Computed values

## InMg4Ca5 (P4/mmm)
DFT-r2SCAN results
In 5s electron count per atom (filled states): 1.7
In 5s-band center vs. EF (occupied states): -5.13 eV
In 5p electron count per atom (filled states): 3.1
In 5p-band center vs. EF (occupied states): -1.39 eV

## RhMg4 (Pbam)
DFT-r2SCAN results
Rh 4d electron count per atom (filled states): 9.1
Rh 4d-band center vs. EF (occupied states): -2.19 eV

## ZrCr2Sr3O9 (C2)
r2SCAN+U results
Cr 3d electron count per atom (filled states): 3.9
occupied Cr 3d band centre relative to the VBM: -3.27 eV
Zr 4d electron count per atom (filled states): 1.9
occupied Zr 4d band centre relative to the VBM: -3.72 eV
O 2p electron count per atom (filled states): 5.0
occupied O 2p band centre relative to the VBM: -2.75 eV

## La2Pt4InSi3 (P-4m2)
DFT-r2SCAN results
In 5s electron count per atom (filled states): 1.1
In 5s-band center vs. EF (occupied states): -6.28 eV
In 5p electron count per atom (filled states): 2.0
In 5p-band center vs. EF (occupied states): -3.64 eV
Si 3p electron count per atom (filled states): 2.8
Si 3p-band center vs. EF (occupied states): -3.85 eV

## LiAc3Co2O9 (P-3m1)
r2SCAN+U results
O 2p electron count per atom (filled states): 4.8
occupied O 2p band centre relative to the VBM: -2.11 eV

## Sr2Pt4Ge3P (P-4m2)
DFT-r2SCAN results
P 3p electron count per atom (filled states): 3.8
P 3p-band center vs. EF (occupied states): -4.30 eV

## Cs2KMnC6N6 (P2_1/c)
DFT-r2SCAN results
Cs 5p electron count per atom (filled states): 6.0
occupied Cs 5p band centre relative to the VBM: -7.77 eV
K 3p electron count per atom (filled states): 6.0
occupied K 3p band centre relative to the VBM: -12.30 eV
Mn 3d electron count per atom (filled states): 5.5
occupied Mn 3d band centre relative to the VBM: -3.04 eV

## Sr5Ca3Si4 (Pm)
DFT-r2SCAN results
Si 3p electron count per atom (filled states): 4.4
occupied Si 3p band centre relative to the VBM: -0.86 eV

## C4H12F10N2Th2 (P2_1/c)
r2SCAN+rVV10 results
Th 5f electron count per atom (filled states): 0.5
occupied Th 5f band centre relative to the VBM: -1.60 eV
C 2p electron count per atom (filled states): 3.0
occupied C 2p band centre relative to the VBM: -3.49 eV
F 2p electron count per atom (filled states): 5.5
occupied F 2p band centre relative to the VBM: -1.37 eV

## CuPt5Mg4 (P4/mmm)
DFT-r2SCAN results
Pt 5d electron count per atom (filled states): 9.4
Pt 5d-band center vs. EF (occupied states): -3.17 eV
Cu 3d electron count per atom (filled states): 9.7
Cu 3d-band center vs. EF (occupied states): -2.24 eV

## Er2MgGe2 (P4/mbm)
DFT-r2SCAN results
Er 5d electron count per atom (filled states): 2.3
Er 5d-band center vs. EF (occupied states): -2.28 eV
Ge 4s electron count per atom (filled states): 1.4
Ge 4s-band center vs. EF (occupied states): -8.93 eV
Ge 4p electron count per atom (filled states): 3.3
Ge 4p-band center vs. EF (occupied states): -2.79 eV

## Nb6MoZn (I4/mmm)
DFT-r2SCAN results
Nb 4d electron count per atom (filled states): 4.3
Nb 4d-band center vs. EF (occupied states): -1.89 eV
Mo 4d electron count per atom (filled states): 5.4
Mo 4d-band center vs. EF (occupied states): -1.96 eV
Zn 3d electron count per atom (filled states): 9.9
Zn 3d-band center vs. EF (occupied states): -7.24 eV

## CoSc2 (C2/m)
DFT-r2SCAN results
Sc 3d electron count per atom (filled states): 1.9
Sc 3d-band center vs. EF (occupied states): -1.47 eV
Co 3d electron count per atom (filled states): 7.9
Co 3d-band center vs. EF (occupied states): -1.92 eV

## Li3Pu3SnS8 (R-3m)
DFT-r2SCAN results
S 3p electron count per atom (filled states): 4.7
S 3p-band center vs. EF (occupied states): -3.07 eV

## NH4Eu(SO4)2 (P21/c)
r2SCAN+rVV10 results
N 2p electron count per atom (filled states): 4.2
occupied N 2p band centre relative to the VBM: -6.51 eV
H 1s electron count per atom (filled states): 0.4
occupied H 1s band centre relative to the VBM: -6.72 eV
Eu 5d electron count per atom (filled states): 1.1
occupied Eu 5d band centre relative to the VBM: -4.13 eV

## TaRu3Ba4O12 (R-3m)
DFT-r2SCAN results
Ba 5p electron count per atom (filled states): 5.9
occupied Ba 5p band centre relative to the VBM: -12.47 eV
Ru 4d electron count per atom (filled states): 6.0
occupied Ru 4d band centre relative to the VBM: -3.58 eV
Ta 5d electron count per atom (filled states): 2.4
occupied Ta 5d band centre relative to the VBM: -5.41 eV

## C23H16 (P-1)
r2SCAN+rVV10 results
C 2p electron count per atom (filled states): 3.1
occupied C 2p band centre relative to the VBM: -5.24 eV
H 1s electron count per atom (filled states): 0.7
occupied H 1s band centre relative to the VBM: -5.74 eV

## CdRb6Br8 (Fm-3m)
r2SCAN+rVV10 results
Rb 4p electron count per atom (filled states): 6.0
occupied Rb 4p band centre relative to the VBM: -8.86 eV
Cd 4d electron count per atom (filled states): 10
occupied Cd 4d band centre relative to the VBM: -6.50 eV
Br 4p electron count per atom (filled states): 5.8
occupied Br 4p band centre relative to the VBM: -0.60 eV

## Zn3CuBa2Ge4 (P-4m2)
DFT-r2SCAN results
Ba 5p electron count per atom (filled states): 6.0
Ba 5p-band center vs. EF (occupied states): -13.33 eV
Cu 3d electron count per atom (filled states): 9.8
Cu 3d-band center vs. EF (occupied states): -2.82 eV
Zn 3d electron count per atom (filled states): 10
Zn 3d-band center vs. EF (occupied states): -7.47 eV

## POCl2F (P2_1/c)
r2SCAN+rVV10 results
F 2p electron count per atom (filled states): 5.5
occupied F 2p band centre relative to the VBM: -5.01 eV

## Lu2CaK7B15O30 (R32)
DFT-r2SCAN results
B 2p electron count per atom (filled states): 1.1
occupied B 2p band centre relative to the VBM: -4.68 eV
O 2p electron count per atom (filled states): 5.0
occupied O 2p band centre relative to the VBM: -2.66 eV

## InTiCo2 (Fm-3m)
DFT-r2SCAN results
In 5p electron count per atom (filled states): 2.8
In 5p-band center vs. EF (occupied states): -3.44 eV

## Sr3CuGa2 (Pnma)
DFT-r2SCAN results
Cu 3d electron count per atom (filled states): 9.8
Cu 3d-band center vs. EF (occupied states): -3.02 eV
Ga 4s electron count per atom (filled states): 1.7
Ga 4s-band center vs. EF (occupied states): -5.84 eV
Ga 4p electron count per atom (filled states): 3.1
Ga 4p-band center vs. EF (occupied states): -1.19 eV

## ZnGeAs2 (R3m)
DFT-r2SCAN results
Zn 3d electron count per atom (filled states): 10
Zn 3d-band center vs. EF (occupied states): -7.18 eV
Ge 4s electron count per atom (filled states): 1.4
Ge 4s-band center vs. EF (occupied states): -9.71 eV
Ge 4p electron count per atom (filled states): 2.4
As 4s electron count per atom (filled states): 1.7

## Pd4Sc2CaGe4 (Immm)
DFT-r2SCAN results
Ge 4p electron count per atom (filled states): 3.2
Ge 4p-band center vs. EF (occupied states): -3.18 eV

## CuAg12Au3 (P4/mmm)
DFT-r2SCAN results
Cu 3d electron count per atom (filled states): 9.8
Cu 3d-band center vs. EF (occupied states): -2.38 eV
Ag 4d electron count per atom (filled states): 9.9
Ag 4d-band center vs. EF (occupied states): -4.76 eV
Au 5d electron count per atom (filled states): 9.8
Au 5d-band center vs. EF (occupied states): -4.34 eV

## Nb2Fe2BiSb (Pm)
DFT-r2SCAN results
Bi 6p electron count per atom (filled states): 3.5
occupied Bi 6p band centre relative to the VBM: -3.65 eV
Sb 5s electron count per atom (filled states): 1.4
occupied Sb 5s band centre relative to the VBM: -10.28 eV
Sb 5p electron count per atom (filled states): 3.5
occupied Sb 5p band centre relative to the VBM: -3.83 eV

## Fe12La2P7 (Pm)
DFT-r2SCAN results
P 3p electron count per atom (filled states): 3.9
P 3p-band center vs. EF (occupied states): -5.00 eV

## ZnRhCoHf (F-43m)
DFT-r2SCAN results
Zn 3d electron count per atom (filled states): 9.9
Zn 3d-band center vs. EF (occupied states): -7.04 eV

## C16H21N3 (Cc)
r2SCAN+rVV10 results
C 2p electron count per atom (filled states): 2.8
occupied C 2p band centre relative to the VBM: -5.00 eV
H 1s electron count per atom (filled states): 0.7
occupied H 1s band centre relative to the VBM: -5.30 eV
N 2p electron count per atom (filled states): 3.5
occupied N 2p band centre relative to the VBM: -3.72 eV

## CsCmS2 (R-3m)
r2SCAN+rVV10 results
Cs 5p electron count per atom (filled states): 5.9
occupied Cs 5p band centre relative to the VBM: -8.12 eV
number of electrons in occupied 6d states per curium atom: 1.8
number of electrons in occupied 5f states per curium atom: 7.1
centre of the filled Cm 5f band with respect to the valence band maximum: -2.03 eV
S 3p electron count per atom (filled states): 4.8

## Sc5Si6 (Cmmm)
DFT-r2SCAN results
Sc 3d electron count per atom (filled states): 2.0
Sc 3d-band center vs. EF (occupied states): -1.96 eV
Si 3p electron count per atom (filled states): 3.1
Si 3p-band center vs. EF (occupied states): -3.74 eV